First-principles data

According to r²SCAN, rhombohedral CdSbO3 [R3] has a unit cell volume (hexagonal axes, Z = 6) of 405.6 Å³. According to r²SCAN, MgTa2O6 [P42/mnm] has a unit cell volume of 205.1 Å³, a number of atoms in the cell of 18 and a volume per atom of 11.40 Å³.